{"compound": "C4Ca3Rh", "space_group": "C2/m, no. 12", "method": "r²SCAN", "unscreened intraband plasma energy [eV]": 2.53, "lowest unscreened intraband plasma energy over electric-field directions [eV]": 2.27, "lowest plasmon energy [eV]": 11.29, "solar absorptance of an opaque sample [%]": 69, "visible transmittance T_vis at a film thickness of 10 nm [%]": 53, "hyperbolic window width [eV]": 0.00}
{"compound": "Ni5Zr", "space_group": "P6/mmm, no. 191", "method": "r²SCAN", "unscreened intraband plasma energy [eV]": 4.20, "lowest unscreened intraband plasma energy over electric-field directions [eV]": 3.92, "lowest plasmon energy [eV]": 8.99, "−ε1/ε2 at 633 nm": 0.43, "solar absorptance of an opaque sample [%]": 32, "visible transmittance T_vis at a film thickness of 10 nm [%]": 20}